With HSE06 hybrid DFT, we obtain for F on Se's site in 2H-WSe2 (P63/mmc) a zero phonon line (electron capture at charge +1) of 0.78 eV, a relaxation energy (electron capture at charge +1) of 0.52 eV, a mean phonon energy (electron capture at charge +1) of 19 meV, a lower bound on the Huang Rhys factor (electron capture at charge +1) of 27.2 and a classical barrier to nonradiative capture (electron capture at charge +1) of 0.03 eV.
Calculations on CoCuBe$_4$ (F$\bar{4}$3m) with DFT (PBEsol) yield a shear modulus of 105 GPa and a Young's modulus of 260 GPa.
With r2SCAN+U, we obtain for Ca$_4$Al$_3$CrSiBO$_{14}$ (P1) a formation energy of -3.18 eV/atom.
With DFT-LDA, we obtain for rhombohedral Bi (R-3m) (-0.8% biaxial strain in the (11-20) plane) a calculated band gap of 0.00 eV. In experiments on unstrained Bi (R-3m), the smallest direct gap is 0.01 eV (semimetal, gap at L point, approximate).
With DFT (PBEsol), we obtain for B2 nickel monoaluminide (remark: without LO-TO splitting) a highest zone-center phonon frequency of 304 cm-1.
Calculations on Ca$_2$ScF$_7$ (P2$_1$/c) with r2SCAN meta-GGA yield a mean Bader basin volume (Ca) of 11.3 Å³, a mean Bader basin volume (Sc) of 8.0 Å³ and a mean Bader basin volume (F) of 12.9 Å³.
With HSE06 hybrid DFT, we obtain for V$_{\mathrm{Sr}}$ in Sr$_3$MgPtO$_6$ (R$\bar{3}$c) (remark: further charges may be stable) a transition level above valence band (-1/-2) of 0.81 eV and a transition level below conduction band (-1/-2) of 3.68 eV.
Calculations on Ti on Sn's site in TiSn9O20 (C2/m) (site 4i at 0.2 0 0.2, in the growth that favours it most) with r2SCAN with HSE06 band edges yield a formation energy with Fermi level at valence band top (charge 0) of 0.24 eV and a formation energy with Fermi level at valence band top (charge -1) of 3.88 eV.
Calculations on FrYSe$_2$ (R$\bar{3}$m) (uniaxial [11$\bar{2}$0] strain of +1.6%, laterally clamped) with r2SCAN meta-GGA yield a lowest optical phonon at the zone centre (negative if imaginary) of 45.83 cm⁻¹.
Calculations on C8H4Br6 (C2/c) with r2SCAN+rVV10 yield an elastic constant (C44) of 7.7 GPa, an elastic constant (C55) of 5.2 GPa, an elastic constant (C66) of 9.5 GPa, an elastic constant (C15) of -0.4 GPa, an elastic constant (C25) of 2.7 GPa and an elastic constant (C35) of 0.7 GPa.
With DFT (PBEsol), we obtain for a (100) film of Ca2Cu2Ga (about 8 Å thick) a lattice constant a of 5.316 Å, a lattice constant b of 8.887 Å, a mean distance to the nearest neighbour of 2.663 Å and a height between the outermost atoms of 6.590 Å.
With r2SCAN with HSE06 band edges, we obtain for Te$_{\mathrm{Br}}$ in Cu$_3$P$_4$S$_3$Br$_3$ (Pnma) (8d site (0.2, 0.05, 0.84)) an emission width at 300 K (hole capture at charge -1) of 0.24 eV.